Computed values

Mg4Ga5Sn in P4/mmm
functional: r²SCAN
small-sphere absorption in water over the 400–700 nm range: 5.7 μm²/μm³
small-sphere absorption in water over the 700–1350 nm range: 1.1 μm²/μm³

Ba2PdPt3Bi4 in P-4m2
functional: r2SCAN+rVV10
small-sphere absorption in water over the 400–700 nm range: 21 μm²/μm³
small-sphere absorption in water over the 700–1350 nm range: 7.9 μm²/μm³

Ca3Ni2Sn3 in C2/m
functional: r²SCAN
small-sphere absorption in water over the 400–700 nm range: 23 μm²/μm³
small-sphere absorption in water over the 700–1350 nm range: 7.0 μm²/μm³

ScMoC2 in R-3m
functional: r²SCAN
small-sphere absorption in water over the 400–700 nm range: 13 μm²/μm³
small-sphere absorption in water over the 700–1350 nm range: 6.4 μm²/μm³

LaRh4B in P6/mmm
functional: r²SCAN
small-sphere absorption in water over the 400–700 nm range: 13 μm²/μm³
small-sphere absorption in water over the 700–1350 nm range: 4.1 μm²/μm³

Mg2Ni3Si2 in Pmma
functional: r²SCAN
small-sphere absorption in water over the 400–700 nm range: 21 μm²/μm³
small-sphere absorption in water over the 700–1350 nm range: 4.6 μm²/μm³

LaRhPb in P-62m
functional: r²SCAN
small-sphere absorption in water over the 400–700 nm range: 13 μm²/μm³
small-sphere absorption in water over the 700–1350 nm range: 4.7 μm²/μm³

NaCl-type terbium monoantimonide
functional: r2SCAN+rVV10
small-sphere absorption in water over the 400–700 nm range: 13 μm²/μm³
small-sphere absorption in water over the 700–1350 nm range: 5.3 μm²/μm³

RhPtCuGa in F-43m
functional: r²SCAN
small-sphere absorption in water over the 400–700 nm range: 16 μm²/μm³
small-sphere absorption in water over the 700–1350 nm range: 5.6 μm²/μm³

Ag3Te2Cl2 in C2/m
functional: r2SCAN+rVV10
small-sphere absorption in water over the 400–700 nm range: 7.3 μm²/μm³
small-sphere absorption in water over the 700–1350 nm range: 11 μm²/μm³

Zr3Co2RhGa3 in P-62m
functional: r²SCAN
small-sphere absorption in water over the 400–700 nm range: 10 μm²/μm³
small-sphere absorption in water over the 700–1350 nm range: 3.7 μm²/μm³

BaPt5Au7 in Imm2
functional: r²SCAN
small-sphere absorption in water over the 400–700 nm range: 19 μm²/μm³
small-sphere absorption in water over the 700–1350 nm range: 5.2 μm²/μm³